Crystal & Symmetry & System & Method & Remark & Result \\
\hline
orthorhombic ScZr4In & Cmmm, orthorhombic & - & r2SCAN & - & net moment 0.14 μB/atom \\
tetragonal TeSeO4 & P42/m, tetragonal & - & r2SCAN+rVV10 & - & theoretical least direct gap 3.93 eV; theoretical band gap with spin-orbit coupling 3.84 eV \\
orthorhombic K3LiP2O7 & C2221, orthorhombic & - & r2SCAN & - & energy above hull 0.0 meV/atom; cohesive energy 4.86 eV/atom; density 2.64 g/cm³ \\
orthorhombic SrPtIn4 & Cmcm, orthorhombic & - & r2SCAN & - & resistivity times mean free path along worst axis 25.1 ×10⁻¹⁶ Ω m² \\
tetragonal FeNi4 & I4/m, tetragonal & (1 2 1)-oriented surface, outermost layer FeNi4, subsurface FeNi4 & r2SCAN & - & tensile surface stress averaged over directions 2.3 N/m \\
orthorhombic Y2Ag2Ge3 & Cmcm, orthorhombic & - & r2SCAN & - & mean interband ε2 from 800 to 2500 nm 24 \\
monoclinic CoPt2Ni8 & C2/m, monoclinic & under biaxial strain of +1% in the (010) plane & HISS & - & theoretical band gap 0.00 eV \\
GdSc(BO3)2 & R-3 & - & r2SCAN shifted to the HSE06 gap & - & refractive index at long wavelengths 1.79; electronic permittivity 3.20; refractive index at 589 nm 1.81; birefringence at long wavelengths 0.057; birefringence at 589 nm 0.059; Abbe number 58 \\
LaHF2 & R3m & - & TASK & - & theoretical band gap 5.69 eV \\
cubic Ta3Mo & Fm-3m, cubic & spin-orbit: if heavy & Eliashberg theory (on r2SCAN's linear response, with PBEsol's spin-orbit correction) & - & coherence length without defects in r2SCAN, with any correction for spin-orbit coupling 135 nm; spread of the superconducting gap over the Fermi surface in r2SCAN, with any correction for spin-orbit coupling 25 %; product of λ and the phonons' mean square energy in r2SCAN, with any correction for spin-orbit coupling 192 meV² \\
monoclinic AgAuS & P21/m, monoclinic & - & r2SCAN + spin-orbit coupling & The undoped crystal's own electrons and holes change the coefficient by 10 μV/K or more up to 10¹⁸ per cm³ at 600 K and up to 10¹⁹ at 900 K, and the second set's often at heavier doping and lower temperature too. Those values, of which some even have their sign reversed, hang on the gap, and on giving electrons and holes the same relaxation time. r2SCAN usually makes a gap too narrow. HSE06 gives these bands a gap of 0.75 eV & undoped conductivity over relaxation time (third, 300 K) 0.00025 ×10¹⁸ per Ω m s; undoped conductivity over relaxation time (third, 600 K) 0.029 ×10¹⁸ per Ω m s; undoped conductivity over relaxation time (third, 900 K) 0.19 ×10¹⁸ per Ω m s \\
orthorhombic In4As3P & Pmm2, orthorhombic & valence-band holes & HSE06 + spin-orbit coupling & - & highest power factor over relaxation time (300 K) 7.7 ×10¹⁰ W/(m K² s); highest power factor over relaxation time (600 K) 26 ×10¹⁰ W/(m K² s); highest power factor over relaxation time (900 K) 50 ×10¹⁰ W/(m K² s) \\